Simulation summary

Q: What does HSE06 + spin-orbit coupling give for holes in the valence band of CdMg2Te3 (space group Cc)?
A: The maximum power factor divided by relaxation time at 300 K is 7.4 ×10¹⁰ W/(m K² s), the maximum power factor divided by relaxation time at 600 K is 21 ×10¹⁰ W/(m K² s) and the maximum power factor divided by relaxation time at 900 K is 33 ×10¹⁰ W/(m K² s).

Task: estimate the r2SCAN + spin-orbit coupling result for holes in the valence band of TiHf3O8 (space group I-42m).
Answer: maximum power factor divided by relaxation time at 300 K 21 ×10¹⁰ W/(m K² s), maximum power factor divided by relaxation time at 600 K 44 ×10¹⁰ W/(m K² s) and maximum power factor divided by relaxation time at 900 K 51 ×10¹⁰ W/(m K² s)

Task: estimate the r2SCAN + spin-orbit coupling result for n-type conduction in Bi3O4F (space group P2/c).
Answer: maximum power factor divided by relaxation time at 300 K 6.2 ×10¹⁰ W/(m K² s), maximum power factor divided by relaxation time at 600 K 15 ×10¹⁰ W/(m K² s) and maximum power factor divided by relaxation time at 900 K 23 ×10¹⁰ W/(m K² s)

Task: estimate the HSE06 + spin-orbit coupling result for holes in CaAlSiO4F (space group C2/c).
Answer: maximum power factor divided by relaxation time at 300 K 8.6 ×10¹⁰ W/(m K² s), maximum power factor divided by relaxation time at 600 K 19 ×10¹⁰ W/(m K² s) and maximum power factor divided by relaxation time at 900 K 23 ×10¹⁰ W/(m K² s)